First-principles data

Task: estimate the r2SCAN result for tetragonal ScCu5Ga2 in #123.
Answer: shear modulus 48.0 GPa, modulus of elasticity 128 GPa, Poisson ratio (ν) 0.33, D_calc 7.76 g cm⁻³, hydrostatic bulk modulus 126 GPa and elastic anisotropy index Aᵁ 2.9

Task: estimate the r2SCAN result for sodalite-type Ca4Al6O12Te.
Answer: shear modulus 30.7 GPa, modulus of elasticity 83.0 GPa, Poisson ratio (ν) 0.35, D_calc 2.77 g cm⁻³, hydrostatic bulk modulus 93.5 GPa and elastic anisotropy index Aᵁ 0.49

Q: What does r2SCAN give for S-phase MgCuAl2?
A: The shear modulus is 53.0 GPa, the modulus of elasticity is 132 GPa, the Poisson ratio (ν) is 0.25, the D_calc is 3.63 g cm⁻³, the hydrostatic bulk modulus is 87.2 GPa and the elastic anisotropy index Aᵁ is 0.40.

Q: What does r2SCAN give for trigonal EuAl2Ge2 in #164?
A: The shear modulus is 43.4 GPa, the modulus of elasticity is 106 GPa, the Poisson ratio (ν) is 0.22, the D_calc is 5.27 g cm⁻³, the hydrostatic bulk modulus is 62.4 GPa and the elastic anisotropy index Aᵁ is 0.32.